When Na3CeRh2S6 (C2/m, No. 12) is calculated with r2SCAN meta-GGA, the distance to the convex hull is 72 meV atom⁻¹, the E_coh is 4.24 eV atom⁻¹ and the theoretical density is 4.29 g/cm3. When K2UI2Br4 (C2/m) is calculated with r²SCAN+U, the distance to the convex hull is 15 meV atom⁻¹ and the theoretical density is 4.08 g/cm3. We ran r²SCAN+U on Sr6NiRu2O12 (C2/m) and found that its distance to the convex hull is 0.0 meV atom⁻¹ and its theoretical density is 5.65 g/cm3. We ran r²SCAN+rVV10 on K3VS4 (Pnma) and found that its distance to the convex hull is 0.0 meV atom⁻¹, its E_coh is 3.89 eV atom⁻¹ and its theoretical density is 2.29 g/cm3. We ran r²SCAN+U on Ca2NbVO6 (P21/c) and found that its distance to the convex hull is 0.0 meV atom⁻¹ and its theoretical density is 4.57 g/cm3. We ran r²SCAN+rVV10 on RbNa2Hg2Br7 (Imm2, No. 44) and found that its distance to the convex hull is 45 meV atom⁻¹, its E_coh is 2.42 eV atom⁻¹, its theoretical density is 4.92 g/cm3 and its ΔEf with SOC is -1.168 eV atom⁻¹. Experimentally, Rb2KRhF6 (Fm-3m) has a density of 4.01 g/cm³ (elpasolite, powder). When Rb2KRhF6 (Fm-3m, No. 225) is calculated with r2SCAN meta-GGA, the distance to the convex hull is 0.0 meV atom⁻¹, the E_coh is 3.94 eV atom⁻¹ and the theoretical density is 4.02 g/cm3. When Tl2AgLuCl6 (P-1, No. 2) is calculated with r²SCAN+rVV10, the distance to the convex hull is 11 meV atom⁻¹, the E_coh is 3.73 eV atom⁻¹, the theoretical density is 5.51 g/cm3 and the ΔEf with SOC is -1.654 eV atom⁻¹. When Sr2MgI6 (C2/m) is calculated with r²SCAN+rVV10, the distance to the convex hull is 38 meV atom⁻¹, the E_coh is 3.27 eV atom⁻¹, the theoretical density is 4.23 g/cm3 and the ΔEf with SOC is -1.648 eV atom⁻¹. When KGdP4O12 (C2/c, No. 15) is calculated with r2SCAN meta-GGA, the distance to the convex hull is 0.0 meV atom⁻¹, the E_coh is 5.56 eV atom⁻¹ and the theoretical density is 3.56 g/cm3. When Cs3GaSe3 (C2/m) is calculated with r²SCAN+rVV10, the distance to the convex hull is 8 meV atom⁻¹, the E_coh is 3.23 eV atom⁻¹ and the theoretical density is 4.40 g/cm3. As measured, O (solid) has a cohesive energy of 2.6 eV per atom. As measured, O2 (γ, Pm-3n) has a density of 1.34 g/cm³ (crystallographic). When O (P42/mnm, No. 136) is calculated with r²SCAN+rVV10, the distance to the convex hull is 0.0 meV atom⁻¹, the E_coh is 2.93 eV atom⁻¹ and the theoretical density is 1.78 g/cm3. When Rb2CrU3O12 (R-3m) is calculated with r²SCAN+U, the distance to the convex hull is 91 meV atom⁻¹ and the theoretical density is 6.03 g/cm3. When LiAlBr4 (I-4, No. 82) is calculated with r²SCAN+rVV10, the distance to the convex hull is 7 meV atom⁻¹, the E_coh is 3.31 eV atom⁻¹ and the theoretical density is 3.29 g/cm3. When AgNi2IO6 (R3, No. 146) is calculated with r²SCAN+U, the distance to the convex hull is 6 meV atom⁻¹, the theoretical density is 6.44 g/cm3 and the ΔEf with SOC is -0.695 eV atom⁻¹. When KTi(SO4)2·H2O (P21/m) is calculated with r²SCAN+U, the distance to the convex hull is 4 meV atom⁻¹ and the theoretical density is 2.74 g/cm3.